Calculated properties

Within r2SCAN+U, Cr1 Ni1 O4 (space group No. 63) is found to have a volume of the conventional unit cell of 277.2 Å³ and a number of atoms in the cell of 24. Within LDA, N1 V3 (space group No. 182) is found to have a volume of the conventional unit cell (Z = 2) of 87.60 Å³. Within optB88-vdW, Hf1 Se2 (space group No. 186) is found to have a volume of the conventional unit cell of 156.4 Å³ and a number of formula units Z of 2. Cd1 Ge1 O2 (space group No. 129) was studied in rev-vdW-DF2, where its volume of the conventional unit cell (Z = 2) equals 118.7 Å³.